Simulation summary

Formula & Space group & System & Theory & Remark & Result \\
\hline
Pb$_{3}$CdS$_{2}$Se$_{2}$ & #160 & biaxially strained by -1.5% in the (11$\bar{2}$0) plane & HSE12s & - & computed bandgap energy 0.93 eV \\
Ce$_{2}$BiSbTe$_{2}$ & #115 & - & r²SCAN+rVV10 & - & magnetization M 0.00 Bohr magnetons per atom \\
ordered Hf$_{2}$Te$_{0.5}$S$_{0.5}$ & #164 & - & r2SCAN meta-GGA & - & α²F-weighted log-average phonon energy from r2SCAN 12.4 meV; product λ⟨ω²⟩ of EPC constant and mean square phonon frequency 60 meV² \\
molybdenum mononitride & #194 & uniaxial strain ε = +0.5% along [0001] & DFT (PBEsol) & without LO-TO splitting & highest-frequency Γ mode without LO–TO splitting 605 cm^-1 \\
SrAg$_{2}$GeF$_{8}$ & #10 & - & r2SCAN meta-GGA & - & convex hull distance ΔE$_{hull}$ 69 meV per atom; cohesive energy (E$_{coh}$) 4.07 eV atom⁻¹; ρ$_{calc}$ 4.99 g/cc \\
Sr$_{2}$MnNbO$_{6}$ & #87 & - & r²SCAN+U & - & G 80.2 GPa; Young modulus 206 GPa; Poisson's ratio ν 0.28; ρ$_{calc}$ 5.57 g/cc; bulk modulus 156 GPa; A^U 0.18 \\
Fm-3m PbSe(110) on F-43m GaP(110) & - & - & r²SCAN+rVV10 with HSE06 band edges & - & valence band offset of PbSe with respect to GaP 0.27 eV \\
vanadium pentachloride & #2 & - & r²SCAN+rVV10 & without LO-TO splitting & highest-frequency Γ mode without LO–TO splitting 425 cm^-1 \\
La$_{3}$TiP$_{5}$ & #193 & - & r2SCAN meta-GGA & - & lightness (L*) 73; colour parameter a* 3; CIE b* 0.00; CIELAB chroma C* 3 \\
WPt2Co & Ama2 & - & DFT (PBEsol) & - & formation enthalpy -0.17 eV atom⁻¹ \\
Pd7InS2 & I4/mmm & - & r2SCAN meta-GGA & - & average Bader charge of Pd 0.00 e; average Bader charge of In 0.86 e; average Bader charge of S -0.42 e \\
TaNi$_{14}$Ga & #123 & - & r2SCAN meta-GGA & - & total spin mag. moment incl. SO coupling 6.48 μB per formula unit \\
Ta$_{4}$Fe$_{4}$Si$_{7}$ & #139 & (1 0 0) facet & r2SCAN meta-GGA & - & vacuum work function 4.93 eV \\
ScAgGaSn & #47 & - & r2SCAN meta-GGA & - & lightness (L*) 83; colour parameter a* -3; CIE b* 2; CIELAB chroma C* 3 \\
Hf$_{5}$TiC$_{5}$ & #12 & - & r²SCAN with the coupling to phonons & - & electronic specific heat coefficient γ calculated with r2SCAN 10.41 mJ/(mol K²) \\
CaCu$_{2}$GaSi & #44 & - & r2SCAN meta-GGA & - & ε$_{1}$ at 633 nm 1.8; absorptive part ε$_{2}$ of the complex permittivity for 633 nm light 14 \\